Computed values

Crystal; Space group; Functional; avg. imaginary dielectric constant from band-to-band transitions (800–2500 nm); ⟨σ_abs⟩/V over the 700–1350 nm band for a small sphere in H₂O [μm² per μm³]; ⟨σ_abs⟩/V over the 400–700 nm band for a small sphere in H₂O [μm² per μm³]
Li2YSi2; I4/mmm; r2SCAN+rVV10; 18.1; 8.0; 17.1